compound	space group	functional	gap slope with pressure [meV/GPa]	computed gap slope with log volume [eV]	computed least direct gap slope with log volume [eV]	log moment slope with log volume	hydrostatic bulk modulus [GPa]
ZnCr(BO3)2	R-3	r2SCAN+U	5.6	-0.98	-1.01	0.62	173